Crystal; Space group; Functional; Enthalpy of formation [eV atom⁻¹]
Ta4NbW; Amm2; PET-OMAD-S (machine-learned potential); -0.02
V4C3Si; P6_3/mmc; hybrid DFT (HSE06); -0.62